formula; space group; theory; result
tetragonal TlInSe2(100)/tetragonal CuInSe2(101) junction; -; r2SCAN+rVV10; "work of interfacial separation 0.406 J/m²; shortest film–substrate distance 2.68 angstrom; interface dipole -0.256 eV"
Mo2Hf2CN2; Imm2; PET-OMat-S (machine-learned potential); formation energy per atom -0.80 eV atom⁻¹
AlGa4Mg; C2/m; DFT (r2SCAN); "wavelength of the reflectance dip 650 nm; dip reflectance 81 %"
SnAu6Ca2; P-3m1; DFT (r2SCAN); "Ca 3d projected DOS at the Fermi level (states/eV per Ca atom) 0.26; Au 5d projected DOS at the Fermi level (states/eV per Au atom) 0.062; Sn 5s projected DOS at the Fermi level (states/eV per Sn atom) 0.11; Sn 5p projected DOS at the Fermi level (states/eV per Sn atom) 0.43"